Calculated properties

PuMgNaCl6 [No. 163] / r2SCAN+rVV10 / energy separation to the next valence band of the same spin: 0.00 eV / absolute energy difference between the majority- and minority-spin VBMs: 2.30 eV
IrLiRb2H6 [No. 164] / r2SCAN shifted to the HSE06 gap + spin-orbit coupling / long-wavelength index of refraction: 1.75 / high-frequency dielectric constant: 3.06 / index of refraction n for 589 nm light: 1.79 / Δn(λ → ∞): 0.033 / birefringence at 589 nm: 0.038 / Abbe number (νd): 30
NbK3Se4 [No. 62], Ti replacing Nb (Ti_Nb) / r2SCAN+rVV10 with HSE06 band edges (remark: further charges may be stable) / (0/1-) defect level above the top of the valence band: 0.97 eV / (0/1-) defect level below the bottom of the conduction band: 1.69 eV
BaCuAs [P63/mmc] / r2SCAN+rVV10 (remark: may be too low, without LO-TO splitting) / largest phonon frequency in the Brillouin zone: 200 cm⁻¹
Mo4TaHf3C8 [No. 10] / DFT-r2SCAN / crystal density: 11.23 g/cm3 / energy relative to competing phases: 38 meV per atom / cohesive energy Ec: 7.46 eV/atom / N(EF): 0.18 per eV per atom
As2Se3(010) (P2_1/c) with a TaAs(001) (I4_1md) overlayer / r2SCAN+rVV10 / shortest nearest-neighbour distance across the interface: 2.44 Å / dipole-induced potential shift at the interface: -0.253 eV
Cr3Mg4Al4 [Cm] / DFT-r2SCAN / atomic volume: 17.4 A^3/atom
MnPd2Pb [Fm-3m], +1.2% biaxial strain in the (001) plane / TM / N(E) within ~0.2 eV of EF: 0.461 states/eV per atom / mean magnitude of the group velocity on the Fermi surface: 6.652 10⁵ m/s / spin polarization near EF: -8.68 % / highest spin magnetic moment among all atomic sites: 3.998 μB / strain energy Es: 0.541 meV per atom / average in-plane stress (tensile positive): 0.420 GPa
Pb2ZnSnTe4 [R-3m], on the lattice of Pb2CdSnTe4 / SCAN / N(E) within ~0.2 eV of EF: 0.039 states/eV per atom
γ-MoC [P-6m2], +1.5% biaxial strain in the (0001) plane, other dimensions held / DFT-r2SCAN / average distance from each atom to its closest neighbor: 2.212 Å / shortest center-to-vertex distance in the Mo coordination polyhedron: 2.212 Å / longest Mo bond length in the first coordination shell: 2.212 Å
Al4ZnAs4Se [No. 160], electrons as charge carriers / HSE06 + spin-orbit coupling / Seebeck coefficient at 600 K and a carrier concentration of 1e+18 cm⁻³: -561 μV/K / Seebeck coefficient at 600 K and a carrier concentration of 1e+19 cm⁻³: -364 μV/K / Seebeck coefficient at 600 K and a carrier concentration of 1e+20 cm⁻³: -178 μV/K / Seebeck coefficient at 600 K and a carrier concentration of 1e+21 cm⁻³: -47 μV/K
C16H17NO4 [No. 4] / r2SCAN+rVV10 shifted to the HSE06 gap / direct absorption edge (α = 1 μm⁻¹): 4.58 eV / calculated E_onset − Eg: 0.06 eV / direct absorption edge (α = 10 μm⁻¹): 4.81 eV / 589 nm absorption coefficient due to k-conserving transitions: 0.00 per μm / ideal solar cell efficiency for a 0.5 μm thick absorber with direct absorption only: 0.0 %
Rb3AgNi2F9 [C2/m] / r2SCAN+U / energy separation to the next valence band of the same spin: 0.12 eV
Fe4CoLa3Sr2O15 [No. 160] / r2SCAN+U (remark: has imaginary modes; may be too low, without LO-TO splitting) / largest phonon frequency in the Brillouin zone: 737 cm⁻¹
cobalt monogermanide [No. 62], at 300 kelvin / DFT-r2SCAN / κL ∥ a (within one 100 nm grain): 14 W/m-K / κL ∥ b (within one 100 nm grain): 9.5 W/m-K / lattice thermal conductivity along the c axis within a single 100 nm grain: 9.5 W/m-K
Cu2BO6N [No. 5] / r2SCAN+U / calculated band-gap energy: 1.60 eV
Co3Cs2S4 [No. 194] / DFT-r2SCAN / calculated band-gap energy: 1.40 eV
Zn2HgTe3 [No. 156] / DFT-HSE06 / lowest zone-center optical phonon frequency (negative if imaginary): 27.63 cm⁻¹
YBiO2S [P3m1] / r2SCAN shifted to the HSE06 gap / ordinary refractive index at 589 nm: 2.66 / index of refraction for c-polarized light (589 nm): 2.73
LiAsF6 [Fm-3m], on the lattice of LiPF6 / DFT-PBEsol / lowest zone-center optical phonon frequency (negative if imaginary): -91.28 cm⁻¹
Re3CrBaLi3B8P16 [No. 160], temperature: 300 / Boltzmann equation in PET-MAD, on a structure that the potential relaxed and DFT didn't / relative coherence contribution to the lattice thermal conductivity at 300 K (BTE, machine-learned potential): 28.25 % / τ_4ph⁻¹/τ_tot⁻¹ for heat-carrying phonons at T = 300 K (machine-learned potential, Boltzmann equation): 7.1 % / κ-weighted median phonon MFP (MLIP, BTE, 300 K): 5.0 nm / κL along a at 300 K (MLIP, BTE): 1.92 W/m-K / κph,b (300 K, MLIP + BTE): 1.92 W/m-K / c-axis lattice thermal conductivity at 300 K from the Boltzmann transport equation with a machine-learned potential: 0.45 W/m-K
ZnK2Si2O6 [No. 20], p-type carriers / HSE06 + spin-orbit coupling (remark: The holes are so heavy that they may hop rather than move in bands, which the calculation assumes) / Seebeck coefficient at 900 K and a carrier concentration of 1e+18 cm⁻³: 857 μV/K / Seebeck coefficient at 900 K and a carrier concentration of 1e+19 cm⁻³: 659 μV/K / Seebeck coefficient at 900 K and a carrier concentration of 1e+20 cm⁻³: 461 μV/K / Seebeck coefficient at 900 K and a carrier concentration of 1e+21 cm⁻³: 263 μV/K
AuPtY2 [No. 123] / DFT-PBEsol / lowest zone-center optical phonon frequency (negative if imaginary): 59.91 cm⁻¹ / phonon-limited basal-plane resistivity at 300 K: 24.24 micro-ohm cm / e-ph resistivity at 300 K (I ∥ c): 26.13 micro-ohm cm / λ: 0.767 / conduction-electron mean free path at 300 K: 3.975 nm
silicon monotelluride [No. 166], 2D sheet, 3-layer / r2SCAN+rVV10 (remark: doubtful) / work function: 3.92 eV